Calculated properties

Formula & Symmetry & Method & Magnetic moment per formula unit [μB] \\
\hline
Na2ZrGeO5 & P21/c & r²SCAN & 0.00 \\